Crystal	Symmetry	Case	Method	Remark	Result	experiment
TlSmO2	R-3m	-	DFT (r2SCAN)	-	average volume per atom 17.9 Å³ per atom	-
Mn2V3F12	C2, No. 5	-	r2SCAN+U	-	crystal density 3.80 g/cm³; E_hull (compound itself excluded from the hull) 63 meV/atom	-
CoPtBe2	Fm-3m	-	DFT (PBEsol)	-	crystal density 11.54 g/cm³; D(EF) 0.29 per eV per atom	-
MnPtBr6	R-3, No. 148	-	r2SCAN+U+rVV10	-	crystal density 5.85 g/cm³; E_hull (compound itself excluded from the hull) 65 meV/atom	-
TaMn2	Fd-3m, No. 227	-	DFT (PBE)	-	bulk modulus B0 207 GPa	-
alpha-AlF3	R-3c, No. 167	-	PBE0@PBE	-	theoretical direct gap Eg,dir 11.06 eV	band gap = 11.0 eV (approximate value)
HfTaN2	P-6m2, No. 187	-	PET-OMat-S (machine-learned potential)	-	average volume per atom 11.1 Å³ per atom	-
rorisite (CaFCl)	-	+1.5% isotropic strain within the (001) plane	DFT (PBEsol)	without LO-TO splitting	highest Γ-point phonon frequency 332 1/cm	-
ordered Al0.25Sc0.25In0.5N	R3m, No. 160	-	DFT (PBEsol)	-	crystal density 6.647 g/cm³; mean nearest-neighbor separation 2.210 angstrom; unit-cell edge length a 3.163 angstrom; unit-cell edge length c 30.93 angstrom; mean distance d_avg of the 6 nearest atoms from the Al site 2.136 angstrom	-
Ti2Cd	I4/mmm	+1.6% biaxial strain in the (001) plane	MACE-MPA-0 (machine-learned potential)	-	lowest ω_opt(Γ) (< 0 if imaginary) 110.0 1/cm	-
VTcF6	R-3, No. 148	-	hybrid DFT (HSE06)	-	Heyd–Scuseria–Ernzerhof (HSE06) energy gap Eg 1.38 eV	-
Nb2CN	P3m1	-	DFT (r2SCAN)	-	theoretical energy gap 0.00 eV	-